Simulation summary

r²SCAN gives Ca2ScAlS5 in Cmc2_1 a unit cell volume of 759.6 Å³ and a number of formula units Z of 4.
HISS gives TaWNi in #46 a unit cell volume of 174.4 Å³ and a number of atoms in the cell of 12.
PET-OMat-S (machine-learned potential) predicts that Nb3Cr2 in P4/mmm has a unit cell volume (Z = 2) of 156.3 Å³.
SevenNet-0 (machine-learned potential) gives YCuP in #187 a unit cell volume (3 atoms) of 53.35 Å³.
PET-MAD-S 1.6 (machine-learned potential) gives TiRh<sub>2</sub>Al in #139 a unit cell volume (8 atoms) of 112.6 Å³.
PBEsol predicts that SnCSe<sub>4</sub> in #12 has a unit cell volume (24 atoms) of 571.4 Å³.
r²SCAN gives K<sub>3</sub>NaRu<sub>2</sub>O<sub>8</sub> in #164 a unit cell volume of 231.3 Å³ and a number of atoms in the cell of 14.
PBEsol predicts that PrAlO3 in R-3c has a unit cell volume (hexagonal axes, Z = 6) of 320.4 Å³ and a volume per atom of 10.68 Å³.
HSE06 predicts that KPb2Cl5 in P21/c (remark: it relaxed far from the starting structure) has a unit cell volume (32 atoms) of 911.4 Å³.
r²SCAN predicts that CsFeVSe<sub>4</sub> in #82 has a unit cell volume (14 atoms) of 426.4 Å³.
HSE06 gives BaHfSb<sub>2</sub>O<sub>8</sub> in #12 a unit cell volume (24 atoms) of 420.6 Å³ and a volume per atom of 17.52 Å³.
PBEsol gives Mn<sub>3</sub>CdGe<sub>2</sub> in #191 a unit cell volume (6 atoms) of 94.72 Å³ and a volume per atom of 15.79 Å³.
EAM (force field) predicts that Pt<sub>3</sub>Pd<sub>2</sub> in #12 has a unit cell volume (Z = 2) of 147.9 Å³.
PET-OMat-S (machine-learned potential) predicts that Ga<sub>4</sub>SbP<sub>3</sub> in #215 has a unit cell volume (8 atoms) of 184.0 Å³ and a volume per atom of 23.00 Å³.
PET-OMat-S (machine-learned potential) predicts that cesium cobalt trichloride in #194 has a unit cell volume of 284.6 Å³ and a number of atoms in the cell of 10.
r2SCAN-L predicts that Cd<sub>3</sub>S<sub>2</sub>Te in #156 has a unit cell volume (6 atoms) of 172.2 Å³ and a volume per atom of 28.69 Å³.
PET-OMAD-S (machine-learned potential) predicts that GaAlPSb in #160 has a unit cell volume (hexagonal axes) of 293.3 Å³, a number of atoms in the cell of 12 and a volume per atom of 24.44 Å³.
r²SCAN gives GaAl<sub>2</sub>BN<sub>4</sub> in #4 a unit cell volume of 157.8 Å³ and a number of atoms in the cell of 16.
MACE-MPA-0 (machine-learned potential) predicts that SrSnS<sub>3</sub> in #221 has a unit cell volume of 125.8 Å³ and a number of formula units Z of 1.
optPBE-vdW predicts that EuAg<sub>2</sub>Si<sub>2</sub> in #139 has a unit cell volume of 199.0 Å³ and a number of atoms in the cell of 10.
MACE-MPA-0 (machine-learned potential) gives Mg<sub>2</sub>NiO<sub>3</sub> in #71 a unit cell volume of 115.3 Å³, a number of formula units Z of 2 and a volume per atom of 9.611 Å³.
r²SCAN predicts that TlCrGeS<sub>3</sub> in #11 has a unit cell volume (Z = 2) of 273.1 Å³ and a volume per atom of 22.76 Å³.
r²SCAN predicts that Be<sub>4</sub>IrAl in #216 has a unit cell volume of 226.3 Å³, a number of formula units Z of 4 and a volume per atom of 9.431 Å³.
r²SCAN gives Y2TiMnSi2 in P-4m2 a unit cell volume (Z = 1) of 119.8 Å³.